(NH4)6Sb4(SO4)3F12 in P3; r2SCANh; unit cell volume (183 atoms) 1876 Å³
Zn2PtO4 in Imma; r2SCAN+rVV10; unit cell volume 310.5 Å³; number of atoms in the cell 28; volume per atom 11.09 Å³
Cs$_6$InAs$_3$ in P2$_1$/m; PET-OMat-S (machine-learned potential); unit cell volume 855.2 Å³; number of atoms in the cell 20; volume per atom 42.76 Å³
Zn$_6$SSe$_4$Te in P3m1; vdW-DF-C09; unit cell volume (12 atoms) 273.9 Å³
BiRuO$_3$ in R3c; SevenNet-0 (machine-learned potential) (remark: doubtful: it relaxed to a cell whose proportions differ from the given one's by over 8%); unit cell volume (hexagonal axes) 392.5 Å³; number of atoms in the cell 30
CaIrO3 in P6322; r²SCAN; unit cell volume (Z = 2) 135.1 Å³
B2 YAg; GGA-PBEsol; volume of the unit cell 45.92 Å³; number of formula units Z 1
SnGeSi$_4$ in Imm2; GGA-PBEsol; cell volume 269.6 Å³; number of atoms in the cell 12
CoNiSi$_4$ in R$\bar{3}$m; SevenNet-l3i5 (machine-learned potential); volume of the conventional unit cell (hexagonal axes) 233.7 Å³; number of atoms in the cell 18
GaTaF$_6$ in R$\bar{3}$; r²SCAN; volume of the unit cell (hexagonal axes) 361.7 Å³; number of atoms in the cell 24
MgNb$_2$RuSe$_6$ in C2/m; r²SCAN; unit cell volume (20 atoms) 434.8 Å³
Sn2HgN2 in P4mm; GGA-PBEsol; unit cell volume 98.37 Å³; number of atoms in the cell 5
B2 VRu in Pm$\bar{3}$m; r²SCAN; volume of the conventional unit cell (2 atoms) 26.73 Å³; volume per atom 13.37 Å³
TaNb$_3$N$_4$ in P$\bar{6}$m2; GGA-PBE; volume of the conventional unit cell 87.48 Å³; number of formula units Z 1
SiWCN in P3m1; AM05; cell volume V (Z = 1) 42.95 Å³
Pd8Sn3 in C2/m; r2SCAN+rVV10; volume of the unit cell (22 atoms) 352.5 Å³
Cs$_2$LaAgBr$_6$ in Fm$\bar{3}$m; HSE; cell volume V (Z = 4) 1556 Å³; volume per atom 38.89 Å³
TiNi$_3$ in Pmmn; MEAM (force field); unit cell volume (Z = 2) 97.02 Å³
LiSbSe$_2$ in R$\bar{3}$m; GGA-PBEsol; unit-cell volume (hexagonal axes, 12 atoms) 268.5 Å³; volume per atom 22.38 Å³
AlInI$_6$O$_{18}$ in P3; GGA-PBE; unit-cell volume 418.5 Å³; number of formula units Z 1; volume per atom 16.09 Å³
BaCdTe$_2$ in I$\bar{4}$m2; WC; unit-cell volume 277.2 Å³; number of formula units Z 2
BaMg$_2$Tl$_2$ in I4/mmm; r²SCAN; cell volume V (10 atoms) 301.9 Å³
Li$_2$TaNbRh$_2$In$_2$ in I$\bar{4}$2d; HSEsol; conventional cell volume 484.5 Å³; number of formula units Z 4
La6Ge2I5Br2 in C2/m; r2SCAN+rVV10; volume of the conventional unit cell (30 atoms) 1096 Å³